1. YPdPt (space group Cmcm): r²SCAN bare plasma frequency ωpl 4.53 eV, rms electron group velocity at EF 7.18 ×10⁵ m/s, electrical resistivity times electron MFP 17.6 ×10⁻¹⁶ Ω m², ωp,min 4.11 eV, plasma frequency along the direction where it is highest 4.93 eV, ρλ product along the best axis 15.3 ×10⁻¹⁶ Ω m²